alpha-SrCr2O4
functional: r2SCAN+rVV10
density: 4.91 g/cm³
cohesive energy: 5.70 eV/atom

Co3TaSe4 [P-43m]
functional: r2SCANh
density: 6.15 g/cm³

LiCu2F6 [P42/mnm]
functional: r²SCAN
density: 4.37 g/cm³
cohesive energy: 3.72 eV/atom

RbPt4Si4 [I4/m]
functional: r2SCAN+rVV10
density: 9.92 g/cm³
cohesive energy: 5.65 eV/atom
states at Fermi level: 0.116 per eV per atom